Computed values

compound & space group & method & result \\
\hline
SrAg2Sn3 & P6/mmm & DFT (PBEsol) & volume of the unit cell (6 atoms) 154.1 Å³ \\
MgZnSiAl$_2$ & I4mm & DFT (r2SCAN) & cell volume V (10 atoms) 176.2 Å³; volume per atom 17.62 Å³ \\
ordered HgSe$_{0.25}$S$_{0.75}$ & Pm & r2SCAN+D3(BJ) & conventional cell volume 203.6 Å³; number of atoms in the cell 8 \\
SrO & P4/nmm & MACE-MPA-0 (machine-learned potential) & cell volume 73.81 Å³; number of formula units Z 2 \\